Computed values

Experimentally, bulk CuTeSe (phase not stated) has a band gap of 0 eV (a metal, no gap). a CuTeSe(001) slab (space group #198) (t_film = 12.6 Å) was studied in DFT-PBEsol, where its theoretical bandgap energy equals 0.00 eV.

FeTh₂S₅ (space group #15) was studied in r2SCAN and HSE06, where its strongest infrared line wavenumber equals 179 cm⁻¹, its intensity of the strongest IR band equals 1086 km/mol, its total intensity of the IR-active modes equals 4903 km/mol and its highest polar longitudinal optical phonon frequency equals 353 cm⁻¹.